DFT results

DFT-r2SCAN run on Ca₃NpHf₂N₆ (C2/m) finished: states at Fermi level with spin-orbit coupling = 0.10 per eV per atom
DFT-r2SCAN run on Ca₂Pt₄Al₃Sn (P4̄m2) finished: states at Fermi level with spin-orbit coupling = 0.49 per eV per atom
DFT-r2SCAN run on Ta2Sn (I4/mmm) finished: states at Fermi level with spin-orbit coupling = 0.40 per eV per atom
DFT-r2SCAN run on V₃RuIr₆ (P2₁/m) finished: states at Fermi level with spin-orbit coupling = 0.54 per eV per atom, cohesive energy with spin-orbit coupling = 6.32 eV/atom
DFT-r2SCAN run on HfPt6Ga (P4/mmm) finished: states at Fermi level with spin-orbit coupling = 0.48 per eV per atom
r²SCAN+rVV10 run on La₂SnBi (Cmcm) finished: states at Fermi level with spin-orbit coupling = 0.50 per eV per atom
r²SCAN+rVV10 run on Y₆SnGe₂Se₃ (C2/m) finished: states at Fermi level with spin-orbit coupling = 0.17 per eV per atom
DFT-r2SCAN run on Ti₅IrPd₄ (P4/mmm) finished: states at Fermi level with spin-orbit coupling = 0.86 per eV per atom
r²SCAN+rVV10 run on CsK2CeI8 (P2/m) finished: states at Fermi level with spin-orbit coupling = 0.31 per eV per atom
DFT-r2SCAN run on ZrTaAs (Pnma) finished: states at Fermi level with spin-orbit coupling = 0.42 per eV per atom
DFT-r2SCAN run on PtIn₃Ga (C2/m) finished: states at Fermi level with spin-orbit coupling = 0.37 per eV per atom
DFT-r2SCAN run on Hf3Co2Pd (P4/mmm) finished: states at Fermi level with spin-orbit coupling = 0.56 per eV per atom
DFT-r2SCAN run on Ca₂Au₄AlSi₃ (P4̄m2) finished: states at Fermi level with spin-orbit coupling = 0.33 per eV per atom
DFT-r2SCAN run on ZrRuIrSn (I-4m2) finished: states at Fermi level with spin-orbit coupling = 0.26 per eV per atom
DFT-r2SCAN run on TmPtAl (Pnma) finished: states at Fermi level with spin-orbit coupling = 0.39 per eV per atom
DFT-r2SCAN run on Ba₃NpNb₂O₉ (P3̄m1) finished: states at Fermi level with spin-orbit coupling = 0.37 per eV per atom
r²SCAN+rVV10 run on Rb₃AgHg₂Cl₉ (P3̄m1) finished: states at Fermi level with spin-orbit coupling = 0.26 per eV per atom
DFT-r2SCAN run on Ni₈Al₂Sn (C2/m) finished: states at Fermi level with spin-orbit coupling = 0.76 per eV per atom
DFT-r2SCAN run on YbMg₂Cu₉ (P6₃/mmc) finished: states at Fermi level with spin-orbit coupling = 0.54 per eV per atom
DFT-r2SCAN run on Pt₃In₂ (P6₃/mmc) finished: states at Fermi level with spin-orbit coupling = 0.16 per eV per atom
DFT-r2SCAN run on Nb₅W₄ (I4/mmm) finished: states at Fermi level with spin-orbit coupling = 0.67 per eV per atom, cohesive energy with spin-orbit coupling = 6.94 eV/atom
r²SCAN+rVV10 run on Sr₄BiAs₂ (I4̄2d) finished: states at Fermi level with spin-orbit coupling = 0.60 per eV per atom
r²SCAN+rVV10 run on Ag₃SbTe₄ (Pmn2₁) finished: states at Fermi level with spin-orbit coupling = 0.05 per eV per atom
DFT-r2SCAN run on Zr₄IrPd (Cmmm) finished: states at Fermi level with spin-orbit coupling = 0.59 per eV per atom